Calculated properties

K₂CdPu₃O₁₂ (P2/c, monoclinic) was studied in r²SCAN, where its energy above the convex hull equals 57 meV per atom, its atomization energy per atom equals 4.88 eV/atom, its calculated density equals 6.38 g/cc and its formation energy per atom including spin-orbit coupling equals -2.378 eV/atom.
Within r²SCAN, ferroelectric Pb₅Al₃F₁₉ is found to have an energy above the convex hull of 2 meV per atom, an atomization energy per atom of 4.70 eV/atom, a calculated density of 6.62 g/cc and a formation energy per atom including spin-orbit coupling of -3.091 eV/atom.
Within r²SCAN+rVV10, Ca₂GaGeP (P2₁/m, monoclinic) is found to have an energy above the convex hull of 70 meV per atom, an atomization energy per atom of 3.86 eV/atom and a calculated density of 3.42 g/cc.
beta-CdP₂ was studied in r²SCAN, where its energy above the convex hull equals 0.0 meV per atom, its atomization energy per atom equals 2.82 eV/atom and its calculated density equals 4.13 g/cc. Experiment gives CdP2 (α, Pna21) a density of 4.19 g/cm³ (single crystal, directly measured density).
Within r²SCAN, La6CoAg2N (P21/c) is found to have an energy above the convex hull of 78 meV per atom, an atomization energy per atom of 4.26 eV/atom and a calculated density of 6.70 g/cc.
Within r²SCAN+rVV10, Cd₂GeTe₄ (I4̄, tetragonal) is found to have an energy above the convex hull of 5 meV per atom, an atomization energy per atom of 2.70 eV/atom, a calculated density of 5.84 g/cc and a formation energy per atom including spin-orbit coupling of -0.304 eV/atom.
Within r²SCAN+rVV10, C₁₂H₈Br₂MnN₄ (Pnnm, orthorhombic) is found to have an energy above the convex hull of 280 meV per atom, an atomization energy per atom of 5.11 eV/atom and a calculated density of 1.97 g/cc.
Within r²SCAN+rVV10, Li₃HoEr₂Te₆ (C2/m, monoclinic) (remark: 4f levels left out) is found to have an energy above the convex hull of 0.0 meV per atom, a calculated density of 6.38 g/cc and a formation energy per atom including spin-orbit coupling of -1.499 eV/atom.
Cu₂Mn(PO₄)₂ (P1, triclinic) was studied in r²SCAN+U, where its energy above the convex hull equals 7 meV per atom and its calculated density equals 4.18 g/cc.
TlSmSnBr₆ (P312, trigonal) was studied in r²SCAN+rVV10 (remark: 4f levels left out), where its energy above the convex hull equals 59 meV per atom, its calculated density equals 4.75 g/cc and its formation energy per atom including spin-orbit coupling equals -1.389 eV/atom.
C₂H₁₂F₅N₆Sb (C2/m, monoclinic) was studied in r²SCAN+rVV10, where its energy above the convex hull equals 7 meV per atom, its atomization energy per atom equals 3.98 eV/atom, its calculated density equals 2.14 g/cc and its formation energy per atom including spin-orbit coupling equals -0.927 eV/atom.
Within r²SCAN+rVV10, Cs2Sr2BiAs (P4mm) is found to have an energy above the convex hull of 19 meV per atom, an atomization energy per atom of 2.79 eV/atom, a calculated density of 4.49 g/cc and a formation energy per atom including spin-orbit coupling of -0.945 eV/atom.
SrNbH₅ (Pnnm, orthorhombic) was studied in r²SCAN, where its energy above the convex hull equals 0.0 meV per atom, its atomization energy per atom equals 3.28 eV/atom and its calculated density equals 3.96 g/cc.
Within r²SCAN+rVV10, Si₃H (R3̄m, rhombohedral) is found to have an energy above the convex hull of 37 meV per atom, an atomization energy per atom of 4.16 eV/atom and a calculated density of 1.98 g/cc.
Within r²SCAN, K3CePu2O9 (Cm) is found to have an energy above the convex hull of 49 meV per atom, an atomization energy per atom of 5.36 eV/atom, a calculated density of 6.16 g/cc and a formation energy per atom including spin-orbit coupling of -2.842 eV/atom.
Within r²SCAN, CaBiO₂I (Cmcm, orthorhombic) is found to have an energy above the convex hull of 0.0 meV per atom, an atomization energy per atom of 4.26 eV/atom, a calculated density of 6.23 g/cc and a formation energy per atom including spin-orbit coupling of -1.908 eV/atom.
Within r²SCAN, Rb2HfF6 (P42/mnm) is found to have an energy above the convex hull of 32 meV per atom, an atomization energy per atom of 5.13 eV/atom, a calculated density of 3.94 g/cc and a formation energy per atom including spin-orbit coupling of -3.667 eV/atom.
Within r²SCAN+rVV10, ordered K₀.₅Li₀.₅HgI₃ (R3̄, rhombohedral) is found to have an energy above the convex hull of 41 meV per atom, an atomization energy per atom of 2.05 eV/atom, a calculated density of 5.05 g/cc and a formation energy per atom including spin-orbit coupling of -0.766 eV/atom.
NaCu3O2 (Ibam) was studied in r²SCAN, where its energy above the convex hull equals 61 meV per atom, its atomization energy per atom equals 3.85 eV/atom and its calculated density equals 5.35 g/cc.
Within r²SCAN, SrScSi₄N₇ (P6₃mc, hexagonal) is found to have an energy above the convex hull of 0.0 meV per atom, an atomization energy per atom of 5.97 eV/atom and a calculated density of 3.94 g/cc.
ZnMnIn2F6 (Fm-3m) was studied in r²SCAN+U, where its energy above the convex hull equals 62 meV per atom and its calculated density equals 5.28 g/cc.
BaLuF₅ (C2/c, monoclinic) was studied in r²SCAN, where its energy above the convex hull equals 0.0 meV per atom, its atomization energy per atom equals 5.88 eV/atom and its calculated density equals 6.64 g/cc.
Pb₆HgCl₁₂ (R3̄, rhombohedral) was studied in r²SCAN+rVV10, where its energy above the convex hull equals 110 meV per atom, its atomization energy per atom equals 3.12 eV/atom, its calculated density equals 5.40 g/cc and its formation energy per atom including spin-orbit coupling equals -1.173 eV/atom.
ordered HgI₀.₅Br₀.₅ (I4mm, tetragonal) was studied in r²SCAN+rVV10, where its energy above the convex hull equals 4 meV per atom, its atomization energy per atom equals 1.49 eV/atom, its calculated density equals 7.74 g/cc and its formation energy per atom including spin-orbit coupling equals -0.380 eV/atom.